DFT results

Formula & Space group & Functional & Average volume per atom [A^3/atom] \\
\hline
Cu2 Hf1 Ru1 S5 & No. 194 & r2SCAN+rVV10 & 20.0 \\